Calculated properties

Formula & Space group & Functional & RI (long-wavelength limit) & ion-clamped dielectric constant & Index of refraction n for 589 nm light & Static electronic birefringence & Birefringence at 589 nm & Threshold energy for direct absorption of 1 per micrometer [eV] \\
\hline
orthorhombic TaICl$_{3}$ & #71 & r²SCAN+rVV10 shifted to the HSE06 gap & 2.25 & 5.08 & 2.46 & 0.281 & 0.351 & 2.17 \\